Task: estimate the r2SCAN result for TlBeInF4 in P21/m.
Answer: computed band gap Eg 2.08 eV

Task: estimate the HISS result for Hf2NbAg in P4/mmm (remark: doubtful: it relaxed to a cell whose proportions differ from the given one's by over 8%).
Answer: computed band gap Eg 0.00 eV

Task: estimate the GW (G₀W₀@HSE06) result for InN in P4_2/mnm.
Answer: computed band gap Eg 0.70 eV
As measured, InN (P63mc) has a band gap of 0.68 eV (300 K, direct).

Task: estimate the HSE06+D3 result for euclase (BeAlSiO4(OH)).
Answer: computed band gap Eg 7.68 eV